the Bethe-Salpeter equation (on r2SCAN's bands) predicts that B7O6N3 (Cm) has a S_1 exciton binding energy (BSE) of 0.512 eV, an energy separation from S_1 to the first bright excitonic state of 42 meV, an energy of the first non-dark singlet exciton relative to the lowest singlet of 0.000 meV, a total oscillator strength of the lowest bright exciton of 3.27 per nm³ and a lowest bright exciton oscillator strength for optimally polarised light of 9.8 per nm³.